Computed values

Formula, Space group, Functional, Remark, In-site bond distance averaged over the first neighbor shell [Å]
Ga2InNAs2, P3m1, r2SCAN, doubtful: the result may have an error that comes from the set-up or the analysis, 2.472